Simulation summary

Y5AgAu4 (space group P4/mmm) by DFT-r2SCAN -> elastic constant (C11) 132 GPa, elastic constant (C12) 69.2 GPa, elastic constant (C13) 67.2 GPa, elastic constant (C33) 132 GPa, elastic constant (C44) 34.3 GPa, elastic constant (C66) 35.0 GPa
K2Mn3V2O11C (space group P63/m) by r2SCAN+U -> elastic constant (C11) 121 GPa, elastic constant (C12) 52.2 GPa, elastic constant (C13) 47.0 GPa, elastic constant (C33) 146 GPa, elastic constant (C44) 28.2 GPa
Al3Ir4Ta (space group P4/mmm) by DFT-r2SCAN -> elastic constant (C11) 483 GPa, elastic constant (C12) 144 GPa, elastic constant (C13) 178 GPa, elastic constant (C33) 428 GPa, elastic constant (C44) 158 GPa, elastic constant (C66) 132 GPa
SnBa6O2 (space group C2/m) by r2SCAN+rVV10 (remark: elastically unstable) -> elastic constant (C46) -1.2 GPa
RbMgCO3F (space group P-62m) by DFT-r2SCAN -> elastic constant (C11) 141 GPa, elastic constant (C12) 62.8 GPa, elastic constant (C13) 33.2 GPa, elastic constant (C33) 110 GPa, elastic constant (C44) 20.4 GPa
Nb3TaSe2 (space group C2/m) by DFT-r2SCAN -> elastic constant (C44) 67.2 GPa, elastic constant (C55) 46.9 GPa, elastic constant (C66) 68.8 GPa, elastic constant (C15) -4.7 GPa, elastic constant (C25) -1.4 GPa, elastic constant (C35) -6.5 GPa
Ge3(PO4)F3 (space group P1) by DFT-r2SCAN -> elastic constant (C45) 5.4 GPa, elastic constant (C46) 2.9 GPa, elastic constant (C56) 1.0 GPa
Mn3Cu2O8 (space group C2/m) by r2SCAN+U -> elastic constant (C46) -19.7 GPa
Ir2TiHfSb2 (space group Pm) by DFT-r2SCAN -> elastic constant (C46) -0.2 GPa
Au4Ag5Pt (space group P4/mmm) by DFT-r2SCAN -> elastic constant (C11) 199 GPa, elastic constant (C12) 95.0 GPa, elastic constant (C13) 119 GPa, elastic constant (C33) 161 GPa, elastic constant (C44) 41.0 GPa, elastic constant (C66) 16.3 GPa
Al3IrLa2 (space group P63/mmc) by DFT-r2SCAN -> elastic constant (C11) 101 GPa, elastic constant (C12) 52.0 GPa, elastic constant (C13) 75.9 GPa, elastic constant (C33) 152 GPa, elastic constant (C44) 64.4 GPa
FeSb2F8 (space group P-1) by r2SCAN+U+rVV10 -> elastic constant (C24) -8.9 GPa, elastic constant (C25) 2.5 GPa, elastic constant (C26) -18.3 GPa, elastic constant (C34) -19.6 GPa, elastic constant (C35) -15.1 GPa, elastic constant (C36) -9.2 GPa